DFT results

Q: What does r²SCAN give for ZrSi2-type LuGe2?
A: The density is 8.88 g/cm³, the energy above competing phases is 8 meV/atom, the cohesive energy is 4.62 eV/atom and the states at Fermi level is 0.38 per eV per atom.

Task: estimate the PBEsol result for CaO (burnt lime) (under 16 GPa).
Answer: mean electron mass 0.51 electron masses
Experimentally, CaO (phase not stated) at ambient pressure has an electron mass of 0.68 m_e (700 to 800 K, polaron, Hall mobility).

Task: estimate the PET-OMAD-S (machine-learned potential) result for NbTi2W3N6 in P3m1, #156.
Answer: lowest optical phonon at the zone centre (negative if imaginary) 70.91 cm⁻¹

Task: estimate the HSE06@PBE result for Li2TeO3 (lithium tellurite) in C2/c, #15 (biaxially strained by -2.4% in the (001) plane).
Answer: calculated smallest direct gap 4.712 eV